## BaPbScNbO6 (R3)
HSE06 results
remark: doubtful
calculated smallest direct gap: 4.273 eV
hole mass (harmonic mean over directions): 0.958 m_e

## C14 Be2W(10-10) slab, outermost layer half a plane of Be, subsurface 2 Be and W2Be
r2SCAN results
outer atoms move out from slab middle (Be): -0.16 Å

## AlCr3C (#221)
r2SCAN results
shear modulus: 138 GPa
Young's modulus: 321 GPa
Poisson ratio: 0.17
density: 5.28 g/cm³
hydrostatic bulk modulus: 160 GPa
universal anisotropy index: 0.12

## MoLa6O12 (#148), La_Mo, in the growth that favours it most
r²SCAN with HSE06 band edges results
remark: further charges may be stable
formation energy with Fermi level in mid gap: 0.75 eV

## In3O4 (Fd-3m)
r2SCAN results
net moment: 0.00 μB per atom

## TlHgAsS3 (Cmce), (001) surface, ending in Tl over AsS2
r²SCAN+rVV10 results
outer atoms move out from slab middle (Tl): -0.15 Å

## Cu3Mn (#139)
r2SCAN results
net moment: 0.00 μB per atom

## C14 Cr2Ta, As as a dilute alloying solute
r2SCAN results
remark: it replaces Cr; with a chemical potential of 0.0 eV for the replaced atom
heat of solution from its element: -1.37 eV